Calculated properties

With r²SCAN+rVV10, we obtain for orthorhombic Al$_{4}$ZnS$_{7}$ [Pmn2$_{1}$, no. 31] an average electron effective mass of 0.56 m_0.